First-principles data

K2ZnGe2O6 in C2221, at 300 K by r2SCAN meta-GGA => κ$_{lat}$ 0.94 W/(m K), isotope-pure lattice thermal conductivity (LTC) 0.95 W/(m K), lattice thermal conductivity at a grain size of 100 nm 0.89 W/(m K), lattice thermal diffusivity 0.45 mm²/s, volumetric heat capacity at constant volume 2.10 MJ/(m³ K), specific-heat-weighted anharmonic phonon linewidth in percent of frequency 5.1
TaW$_3$ in Immm, #71, neutral missing tantalum atom (VTa), Ta-rich conditions by r2SCAN meta-GGA (remark: ends as W on Ta's site beside a vacancy of W) => formation energy E$_f$ 4.42 eV
Rb$_8$O$_3$F$_2$ in C2/m, #12 by r²SCAN+rVV10 => E_above_hull 70 meV atom⁻¹, cohesive energy 2.91 eV/atom, density 3.51 g/cm³
RhAuCd$_2$In$_2$ in P4mm, #99, 1:1 superlattice by HSE06 hybrid DFT => volume 22.4 Å^3/atom
Cs$_3$Bi$_5$Cu$_2$S$_{10}$ in Pnnm, #58 by r²SCAN+rVV10 => C$_{44}$ 17.8 GPa, C$_{55}$ 27.7 GPa, C$_{66}$ 14.1 GPa
ordered In$_{0.25}$Ga$_{0.75}$S in P2$_1$/m, #11 by r²SCAN+rVV10 => formation enthalpy -0.74 eV/atom
BaFe$_2$Al$_9$ in P6/mmm, #191 by r2SCAN meta-GGA => volume 18.1 Å^3/atom
C24H28B2CaN16O2 in P-1 by r²SCAN+rVV10 => C$_{45}$ -1.7 GPa, C$_{46}$ -1.5 GPa, C$_{56}$ -4.7 GPa
Ti4ZnSi7 in I-4m2 by r2SCAN meta-GGA => bare Drude plasma energy 2.70 eV, minimum unscreened plasma energy over polarizations 1.71 eV, lowest bulk plasmon energy 18.81 eV, solar absorptivity of the opaque material 46 %, fraction of daylight transmitted by a 10-nm-thick film 19 %, width of the photon-energy range with hyperbolic dispersion 0.00 eV
Fe$_5$NiPt$_6$ in Cmmm, #65 by r2SCAN meta-GGA => Fe–Pt nearest-neighbor distance 2.62 Å, Ni–Pt nearest-neighbor distance 2.63 Å, closest Fe–Fe contact distance 2.64 Å
Si$_2$HCl$_5$ in P2$_1$/c, #14, +1.2% axial strain in the [001] direction by rVV10 => volume 25.6 Å^3/atom
SrIrGa$_3$ in I4mm, #107 by r2SCAN meta-GGA => real part of the relative permittivity at 633 nm -14, ε$_2$ at 633 nm 15
SrCrN3 in Cmcm by r2SCAN meta-GGA => Cr 3d orbital occupancy per atom 4.5, band center ε_3d − E$_F$ of occupied Cr states -3.48 eV, N 2p orbital occupancy per atom 3.8, band center ε_2p − E$_F$ of occupied N states -5.14 eV
Cs$_2$CuCl in Cmcm, #63, cell parameters taken from Cs$_2$AgCl by HSE06 hybrid DFT => calculated E$_{gap}$ 0.00 eV
YSc$_2$AlN$_4$ in R$\bar{3}$m, #166, at p = 9 GPa by PET-OMat-S (machine-learned potential) => volume 11.0 Å^3/atom
MnSbSe$_4$ in C2/m, #12, temp. 300 K by r²SCAN+rVV10 => v$_{median}$ of heat carriers along the axis of smallest κ 1.2 km/s, median phonon lifetime (heat-carrying modes, minimum-κ direction) 61 ps